{"compound": "Si4AsN3O2", "space_group": "P1", "system": "P1 order with 46% unlike pairs", "method": "DFT-PBEsol", "total energy minus that of the P1 configuration in which 54% of pairs are unlike [meV per atom]": 0.000}